Simulation summary

[DFT (LDA)] Ni₅GeS₂ (space group I4/mmm, No. 139), point defect Br_S, 1/8 substitution (remark: doubtful): net spin magnetic moment per cell = 0.004 Bohr magnetons
[DFT-PBEsol] Zn₅S₃Te₂ (space group R3m, No. 160), point defect Bi_S (site 3 of 3), 1/12 substitution (remark: doubtful: the moment doesn't fit the electron count, so bands are partly filled on this k-mesh): net spin magnetic moment per cell = 0.555 Bohr magnetons, largest local spin magnetic moment μ_spin = 0.075 Bohr magnetons
[vdW-DF] Cs₂AgIrCl₆ (space group Fm3̄m, No. 225), point defect V_Cs⁰, 30-atom supercell: net spin magnetic moment per cell = 0.999 Bohr magnetons, largest local spin magnetic moment μ_spin = 0.260 Bohr magnetons
[DFT-r2SCAN] Cu3Au-type MnPt₃, point defect Zn_Pt, 1/24 substitution (remark: doubtful): net spin magnetic moment per cell = 35.34 Bohr magnetons
[DFT (LDA)] CsTiTe₂ (space group C2/c, No. 15), point defect Te_Ti⁰, 32-atom supercell: net spin magnetic moment per cell = 4 Bohr magnetons, largest local spin magnetic moment μ_spin = 1.169 Bohr magnetons
[DFT-PBEsol] half-Heusler TiPtGe (space group F4̄3m, No. 216), point defect Rh_Ge, 1/8 substitution (remark: doubtful): net spin magnetic moment per cell = 0.333 Bohr magnetons, largest local spin magnetic moment μ_spin = 0.152 Bohr magnetons
[DFT-r2SCAN] InAl₅As₆ (space group C2, No. 5), point defect V_In⁰, 48-atom supercell: net spin magnetic moment per cell = 3 Bohr magnetons, largest local spin magnetic moment μ_spin = 0.322 Bohr magnetons
[MS0] BiSb₃S₃Te₃, point defect Sn_Bi in a sheet, 1/4 substitution (remark: doubtful): net spin magnetic moment per cell = 0.500 Bohr magnetons, largest local spin magnetic moment μ_spin = 0.088 Bohr magnetons